First-principles data

r2SCAN meta-GGA run on Li2Tl(CO3)(PO4) (P21/m) finished: number of electrons in occupied 6s states per Tl atom = 0.8, occupied Tl 6s band center relative to the valence band maximum = -6.25 eV, number of electrons in occupied 6p states per Tl atom = 0.7, occupied Tl 6p band center relative to the valence band maximum = -4.41 eV, number of electrons in occupied 2p states per C atom = 1.4, occupied C 2p band center relative to the valence band maximum = -5.83 eV
r2SCAN meta-GGA run on Dy2O3 (R-3c) finished: C11 = 281 GPa, C12 = 142 GPa, C13 = 100 GPa, C33 = 184 GPa, C44 = 68.8 GPa, C14 = 7.5 GPa
r2SCAN+rVV10 with HSE06 band edges run on 3R-tungsten disulfide, interstitial S (S_i), in the growth regime where the defect forms most readily finished: formation energy with the Fermi level at midgap = 3.43 eV
HSE06 with spin–orbit coupling run on HgCdSe2 (Pmn21) finished: undoped thermopower at 300 K with ∇T along c = -852 uV/K, undoped thermopower at 600 K with ∇T along c = -418 uV/K, undoped thermopower at 900 K with ∇T along c = -278 uV/K
r2SCAN+rVV10 run on KAg2NpCl8 (P-1) finished: Ag–Cl nearest-neighbor distance = 2.48 Å, Np–Cl nearest-neighbor distance = 2.59 Å, K–Cl nearest-neighbor distance = 3.14 Å
r2SCAN+rVV10 run on CaY2S4 (Fd-3m), at 600 K finished: phonon frequency below which 50% of the heat is carried = 42 cm-1, phonon frequency below which 90% of the heat is carried = 126 cm-1
PBE0 run on Y3LiAl2 (P4/mmm) finished: volume per atom = 24.0 Å^3/atom
r2SCAN+rVV10 run on BiClF2 (Cmcm) finished: number of electrons in occupied 6s states per Bi atom = 1.9, occupied Bi 6s band center relative to the valence band maximum = -7.89 eV, number of electrons in occupied 6p states per Bi atom = 1.1, occupied Bi 6p band center relative to the valence band maximum = -3.83 eV, number of electrons in occupied 3p states per Cl atom = 5.4, occupied Cl 3p band center relative to the valence band maximum = -1.18 eV
PET-MAD-S 1.6+D3(BJ) (machine-learned potential) run on MgHgZnS3 (P3m1) (remark: without LO-TO splitting) finished: highest-frequency Γ mode without LO–TO splitting = 412 cm-1
r2SCAN meta-GGA run on Pt9GaAl2 (P4/mmm) finished: Drude plasma frequency = 4.13 eV, root-mean-square Fermi velocity = 3.76 ×10⁵ m/s, product of resistivity and mean free path = 11.6 ×10⁻¹⁶ Ω m², minimum plasma energy ħω_p = 3.74 eV, plasma frequency along the direction where it is highest = 4.31 eV, ρ × λ (best axis) = 10.8 ×10⁻¹⁶ Ω m²
r2SCAN meta-GGA run on Y8Zn2In (C2/m) finished: small-sphere absorption in water over the 400–700 nm range = 19 μm²/μm³, small-sphere absorption in water over the 700–1350 nm range = 5.3 μm²/μm³
DFT (PBEsol) run on TaRhNi4 (F-43m) finished: calculated band gap E_g = 0.00 eV
HSE06 hybrid DFT run on wurtzite-derived Mg2SbN3 (Cmc21) finished: volume per atom = 13.4 Å^3/atom
r2SCAN meta-GGA run on CaLa2Mg6 (P6/mmm) (remark: metallic, and in good metals electrons carry most of the heat) finished: Pugh's ratio B/G = 1.54, speed of longitudinal sound waves = 4.46 km s⁻¹, shear sound velocity = 2.63 km s⁻¹, mean sound velocity v_m = 2.92 km s⁻¹, θ_D = 284 K, minimum lattice contribution to the thermal conductivity = 0.58 W/m·K
PBEsol+DMFT run on Mo4MnB2Si (Fmmm) (remark: not the ground state) finished: largest long-lived d-shell local moment in the paramagnetic state = 1.901 μB, maximum equal-time d-shell moment = 2.550 μB
rev-vdW-DF2 run on TaVWRu (P4mm) finished: density of states N(E) averaged over approximately E_F ± 0.2 eV = 0.519 states/eV per atom, mean magnitude of the group velocity on the Fermi surface = 3.237 10⁵ m/s
HISS run on InSnSe3 (P-1), neutral Sn interstitial, 30-atom cell (remark: doubtful: the average over energy may be far from the value at the Fermi level itself, and can even change the other way) finished: density of states N(E) averaged over approximately E_F ± 0.4 eV = 0.139 states/eV per atom
r2SCAN meta-GGA run on beryllium sulfide (BeS) (R3m) finished: ordinary refractive index = 2.225, index of refraction for c-polarized light = 2.225
r2SCAN meta-GGA run on LaMn2C2 (I4/mmm) finished: magnetisation μ_0M = 0.57 T, DOS spin polarization at E_F = -39 %
r2SCAN meta-GGA run on Ca2TaNbO4F2 (Pm) finished: bulk modulus B = 141 GPa
r2SCAN meta-GGA run on WFe5Al2 (I4/mmm) finished: volume per atom = 12.7 Å^3/atom
r2SCAN meta-GGA run on Al2PAs (P-4m2), at 2 GPa finished: length of lattice vector a = 3.911 Å, lattice constant c = 5.529 Å, density ρ = 3.138 g/cm3, average nearest-neighbor distance = 2.382 Å, shortest P nearest-neighbour distance = 2.368 Å, longest P bond length in the first coordination shell = 2.368 Å
r2SCAN meta-GGA run on Mg6RuTe2 (P-62m) finished: mean Mg Bader volume = 7.9 Å3, mean Ru Bader volume = 58.0 Å3, mean Te Bader volume = 49.1 Å3
r2SCAN+U run on Na3Fe3(PO4)4 (C2/c) finished: calculated minimum direct band gap = 2.67 eV